Computed values

1. MgCr2S4 (Fd-3m): r2SCAN meta-GGA Vzz(Mg) 0.00 ×10²¹ V/m², Vzz(Cr) -1.06 ×10²¹ V/m², η of the EFG at Cr 0.00, absolute value of eQV_zz/h at the chromium nucleus 3.86 MHz, frequency of the uppermost Cr NQR line 1.93 MHz, Vzz(S) -0.79 ×10²¹ V/m²